At the DFT (r2SCAN) level, Ir6Hf2B (space group Fm-3m) shows a total magnetic moment per formula unit of 0.00 μ_B.